Calculated properties

Zr5Ru3 (P4/mmm) was studied in MACE-MPA-0 (machine-learned potential), where its conventional cell volume equals 150.4 Å³, its number of formula units Z equals 1 and its volume per atom equals 18.80 Å³.
Within r2SCAN meta-GGA, orthorhombic BaSnZr2O6 (Pmm2, orthorhombic) is found to have a unit cell volume (10 atoms) of 147.6 Å³.
Within HSEsol, orthorhombic Hf3B4 (Immm, orthorhombic) is found to have a conventional cell volume (14 atoms) of 159.8 Å³.
gamma titanium monoaluminide was studied in r²SCAN+D3(BJ)-ATM, where its unit cell volume (2 atoms) equals 31.71 Å³ and its volume per atom equals 15.86 Å³.
Within HSE06 hybrid DFT, triclinic ZnInGaTeS3 (P1, triclinic) is found to have a unit cell volume (7 atoms) of 176.5 Å³ and a volume per atom of 25.22 Å³.
orthorhombic Hf2Zr3Sn2Sb2 (Cmcm, orthorhombic) was studied in r²SCAN+rVV10, where its unit cell volume (Z = 4) equals 784.4 Å³.
tetragonal MgNi2B2 (I4/mmm, tetragonal) was studied in r2SCAN meta-GGA, where its volume of the conventional unit cell equals 97.85 Å³, its number of atoms in the cell equals 10 and its volume per atom equals 9.785 Å³.
cubic TmNiSb (F-43m, cubic) was studied in PET-OMat-S (machine-learned potential), where its unit cell volume (12 atoms) equals 248.8 Å³.
Within r2SCAN meta-GGA, tetragonal Mn2RuPt3Zn2 (P4/mmm, tetragonal) is found to have a unit cell volume of 114.1 Å³, a number of formula units Z of 1 and a volume per atom of 14.26 Å³.
Within revPBE, Mo2S3 (P21/m) is found to have a unit cell volume of 170.6 Å³ and a number of formula units Z of 2.
orthorhombic RbAuO2 (Cmcm, orthorhombic) was studied in r2SCAN meta-GGA, where its cell volume (Z = 4) equals 346.9 Å³.
Ba2ZrNbO6 (P4/mmm) was studied in DFT (PBEsol), where its unit-cell volume equals 140.6 Å³ and its number of atoms in the cell equals 10.